First-principles data

compound; functional; unit cell volume [Å³]; number of atoms in the cell; volume per atom [Å³]
B3 aluminum monophosphide; GFN1-xTB (tight binding); 172.0; 8; 21.50